We ran DFT (r2SCAN) on L10 CuAu and found that its volume of the unit cell (2 atoms) is 29.06 Å³.

When anti-CdCl2-type Y2C is calculated with PBE0, the volume of the unit cell (hexagonal axes, 9 atoms) is 207.3 Å³.

When fcc Ir (No. 225) is calculated with MEAM (force field), the volume of the unit cell (4 atoms) is 56.62 Å³.

When CdZn4Se5 (cadmium zinc selenide) (No. 160) is calculated with DFT (r2SCAN), the volume of the unit cell (hexagonal axes) is 716.4 Å³, the number of formula units Z is 3 and the volume per atom is 23.88 Å³.

When CoNi3Si4 (R3) is calculated with DFT (PBEsol), the volume of the unit cell (hexagonal axes, Z = 3) is 263.1 Å³.

When Li3AlGa2S6 (Cm) is calculated with hybrid DFT (HSE06), the volume of the unit cell is 421.8 Å³ and the number of atoms in the cell is 24.

We ran DFT (r2SCAN) on MnNaIO6 (No. 148) and found that its volume of the unit cell (hexagonal axes, Z = 6) is 717.7 Å³ and its volume per atom is 13.29 Å³.

When Co2PtPdSi2 (cobalt platinum palladium silicide) (No. 99) is calculated with DFT (r2SCAN), the volume of the unit cell (Z = 1) is 75.23 Å³ and the volume per atom is 12.54 Å³.

We ran PET-OMat-S (machine-learned potential) on intermetallic Cs2PtBi2 (No. 63) and found that its volume of the unit cell is 873.1 Å³, its number of formula units Z is 4 and its volume per atom is 43.66 Å³.

We ran DFT (PBEsol) on CsSnSe3 (P-1) and found that its volume of the unit cell (Z = 2) is 347.2 Å³.

We ran DFT (LDA) on Mn (No. 225) and found that its volume of the unit cell (4 atoms) is 40.32 Å³.

When Ca4Fe2Al2O11 (calcium iron aluminum oxide) (No. 5) is calculated with DFT (r2SCAN), the volume of the unit cell (38 atoms) is 419.9 Å³.

When BiSb3Te4I4 (No. 156) is calculated with rVV10, the volume of the unit cell (12 atoms) is 452.4 Å³.

We ran hybrid DFT (HSE06) on intermetallic PtAg3Au3In5 (No. 156) and found that its volume of the unit cell (Z = 1) is 262.4 Å³ and its volume per atom is 21.87 Å³.

We ran DFT (r2SCAN) on GeSi6C (No. 160) and found that its volume of the unit cell (hexagonal axes) is 435.5 Å³ and its number of formula units Z is 3.

We ran DFT (PBE) on Sn3Ge6SeS5Te3 (No. 157) and found that its volume of the unit cell (Z = 1) is 457.1 Å³.